DFT results

## perovskite RuYO3, (100) surface plane, t_film = 8.7 Å
r2SCAN results
largest on-site spin moment: 0.657 Bohr magnetons